Computed values

[SevenNet-l3i5 (machine-learned potential)] Cu2PS4 (space group I-42m), +2.4% biaxial strain in the (001) plane, other dimensions held: lowest q = 0 optical phonon frequency ν_opt (minus sign if imaginary) = 68.49 cm^-1
[DFT-PBEsol] Rb2AuCl (space group Cmcm): lowest q = 0 optical phonon frequency ν_opt (minus sign if imaginary) = 23.48 cm^-1
[DFT-r2SCAN] ScRu2GeP (space group I4mm), on the lattice of LaRu2GeP: lowest q = 0 optical phonon frequency ν_opt (minus sign if imaginary) = 61.34 cm^-1
[DFT-r2SCAN] Sr6SiGeO2 (space group Imm2), at 2 GPa: lowest q = 0 optical phonon frequency ν_opt (minus sign if imaginary) = 10.09 cm^-1
[MACE-MPA-0 (machine-learned potential)] AlB6N4P3 (space group R3m), +3% biaxial strain in the (0001) plane, other dimensions held: lowest q = 0 optical phonon frequency ν_opt (minus sign if imaginary) = 81.06 cm^-1
[DFT-PBEsol] CaIn2Se4 (space group Fd-3m): lowest q = 0 optical phonon frequency ν_opt (minus sign if imaginary) = 38.88 cm^-1, directionally averaged lattice thermal conductivity κL at 300 K = 1.475 W/mK, average κL at 300 K (isotopically pure) = 1.478 W/mK
[DFT-r2SCAN] TaNSe (space group C2/m): lowest q = 0 optical phonon frequency ν_opt (minus sign if imaginary) = 25.29 cm^-1
[rVV10] HfZrTiS6 (space group P3m1), -1.5% uniaxial strain along [11-20]: lowest q = 0 optical phonon frequency ν_opt (minus sign if imaginary) = -84.44 cm^-1
[DFT-HSE06] Au2AgCuIn2 (space group C2): lowest q = 0 optical phonon frequency ν_opt (minus sign if imaginary) = 31.24 cm^-1
[PET-OMat-S (machine-learned potential)] RuCo3Ni2 (space group P3m1): lowest q = 0 optical phonon frequency ν_opt (minus sign if imaginary) = 77.19 cm^-1
[MACE-MPA-0 (machine-learned potential)] TiMnRhPb (space group F-43m): lowest q = 0 optical phonon frequency ν_opt (minus sign if imaginary) = 144.1 cm^-1
[DFT-PBEsol] CdInGaSe2Te2 (space group C2), +1.2% uniaxial strain along [001]: lowest q = 0 optical phonon frequency ν_opt (minus sign if imaginary) = 48.16 cm^-1
[DFT-HSE06] hP12-tungsten diboride: lowest q = 0 optical phonon frequency ν_opt (minus sign if imaginary) = 94.91 cm^-1
[GAM] V2Sn (space group I4/mmm): lowest q = 0 optical phonon frequency ν_opt (minus sign if imaginary) = 199.1 cm^-1
[r²SCAN+D3(BJ)] InS (indium monosulfide) (space group R-3m), -2% biaxial strain in the (0001) plane: lowest q = 0 optical phonon frequency ν_opt (minus sign if imaginary) = 48.96 cm^-1
[DFT-PBEsol] ordered Ga0.2Al0.8N (space group R3m): lowest q = 0 optical phonon frequency ν_opt (minus sign if imaginary) = 108.2 cm^-1, mean high-frequency relative permittivity = 4.840, directionally averaged lattice thermal conductivity κL at 300 K = 126.4 W/mK, κL (⊥ c, 300 K) = 160.7 W/mK, average κL at 300 K (isotopically pure) = 130.7 W/mK, n_avg (long-wavelength limit, mean over directions) = 2.200